First-principles data

Formula	Space group	Functional	Result
Ca2Rh3As2	C2/m, #12	r2SCAN	distance to the convex hull 102 meV per atom; cohesion energy 4.53 eV/atom; DOS at E_F 0.59 per eV per atom; Sommerfeld constant without mass enhancement 9.66 mJ/(mol K²); D_calc 6.88 g/cm^3
ScPd4Ag	C2/m, #12	r2SCAN	distance to the convex hull 76 meV per atom; cohesion energy 4.41 eV/atom; DOS at E_F 0.37 per eV per atom; Sommerfeld constant without mass enhancement 5.16 mJ/(mol K²); D_calc 10.08 g/cm^3
Ba3Rh2In2	Pbcm, #57	r2SCAN	distance to the convex hull 10 meV per atom; cohesion energy 3.57 eV/atom; DOS at E_F 0.61 per eV per atom; Sommerfeld constant without mass enhancement 10.15 mJ/(mol K²); D_calc 6.62 g/cm^3
LaCoGa2	Cmcm, #63	r2SCAN	distance to the convex hull 162 meV per atom; cohesion energy 4.04 eV/atom; DOS at E_F 0.61 per eV per atom; Sommerfeld constant without mass enhancement 5.80 mJ/(mol K²); D_calc 7.48 g/cm^3
NiRhAs4	P21/c	r2SCAN	distance to the convex hull 90 meV per atom; cohesion energy 3.93 eV/atom; DOS at E_F 0.37 per eV per atom; Sommerfeld constant without mass enhancement 5.22 mJ/(mol K²); D_calc 7.62 g/cm^3
Ca3N4	C2/m, #12	r2SCAN	distance to the convex hull 114 meV per atom; cohesion energy 4.28 eV/atom; DOS at E_F 0.25 per eV per atom; Sommerfeld constant without mass enhancement 4.20 mJ/(mol K²); D_calc 2.71 g/cm^3
Pt12InSb3	Fmm2, #42	r2SCAN	distance to the convex hull 61 meV per atom; cohesion energy 5.14 eV/atom; DOS at E_F 0.36 per eV per atom; Sommerfeld constant without mass enhancement 13.6 mJ/(mol K²); D_calc 17.4 g/cm^3; formation enthalpy with spin-orbit coupling -0.214 eV/atom
NiRhIn2	P4/mmm	r2SCAN	distance to the convex hull 83 meV per atom; cohesion energy 4.01 eV/atom; DOS at E_F 0.58 per eV per atom; Sommerfeld constant without mass enhancement 5.44 mJ/(mol K²); D_calc 10.2 g/cm^3
YPtCuSi2	I-4m2, #119	r2SCAN	distance to the convex hull 8 meV per atom; cohesion energy 5.51 eV/atom; DOS at E_F 0.31 per eV per atom; Sommerfeld constant without mass enhancement 3.70 mJ/(mol K²); D_calc 8.20 g/cm^3; formation enthalpy with spin-orbit coupling -0.897 eV/atom
TaNb11	Immm	r2SCAN	distance to the convex hull 1 meV per atom; cohesion energy 6.56 eV/atom; DOS at E_F 1.34 per eV per atom; Sommerfeld constant without mass enhancement 37.9 mJ/(mol K²); D_calc 9.23 g/cm^3; formation enthalpy with spin-orbit coupling -0.001 eV/atom
ordered Mg0.75Zn0.25Al3	P4/mmm, #123	r2SCAN	distance to the convex hull 44 meV per atom; cohesion energy 3.08 eV/atom; DOS at E_F 0.36 per eV per atom; Sommerfeld constant without mass enhancement 3.44 mJ/(mol K²); D_calc 2.84 g/cm^3
ZrNbMn	Imma	r2SCAN	distance to the convex hull 44 meV per atom; cohesion energy 5.16 eV/atom; DOS at E_F 0.62 per eV per atom; Sommerfeld constant without mass enhancement 4.41 mJ/(mol K²); D_calc 7.23 g/cm^3
Ba2YBi2	Ibam	r²SCAN+rVV10	distance to the convex hull 107 meV per atom; cohesion energy 3.78 eV/atom; DOS at E_F 0.39 per eV per atom; Sommerfeld constant without mass enhancement 4.65 mJ/(mol K²); D_calc 6.09 g/cm^3; formation enthalpy with spin-orbit coupling -0.985 eV/atom
AgZnBi	C2/m, #12	r²SCAN+rVV10	distance to the convex hull 116 meV per atom; cohesion energy 2.39 eV/atom; DOS at E_F 0.24 per eV per atom; Sommerfeld constant without mass enhancement 1.71 mJ/(mol K²); D_calc 9.53 g/cm^3; formation enthalpy with spin-orbit coupling 0.098 eV/atom
Sr2ScPd4Ge3	P-4m2, #115	r2SCAN	distance to the convex hull 55 meV per atom; cohesion energy 4.35 eV/atom; DOS at E_F 0.44 per eV per atom; Sommerfeld constant without mass enhancement 10.4 mJ/(mol K²); D_calc 7.07 g/cm^3
Hf4Ti2C3S3	C2/c, #15	r2SCAN	distance to the convex hull 14 meV per atom; cohesion energy 7.00 eV/atom; DOS at E_F 0.19 per eV per atom; Sommerfeld constant without mass enhancement 5.4 mJ/(mol K²); D_calc 9.22 g/cm^3; formation enthalpy with spin-orbit coupling -1.452 eV/atom